- a-Si<sub>23.4</sub>Sr<sub>14.9</sub>O<sub>61.7</sub>: DFT (r2SCAN) (remark: a learned potential made the glass) ε(0) 8.390
- Ta<sub>2</sub>C(01-11)/InAs(110): r²SCAN+rVV10 (remark: this method failed a lab check: work of separation) W<sub>sep</sub> 1.90 J/m2